Computed values

Q: What does PBEsol give for MnCd₂Al (space group Fm-3m) (remark: doubtful)?
A: The unit-cell volume (16 atoms) is 277.3 Å³.